Calculated properties

Crystal  Space group  Theory  CIELAB lightness  a* value  CIELAB b* (+ yellow, − blue)  Chroma (C*ab)
CoSbS2  R-3m, no. 166  DFT-r2SCAN  77  0.00  -6  6
Nb2GaSb3  P-4m2, no. 115  DFT-r2SCAN  75  0.00  -2  2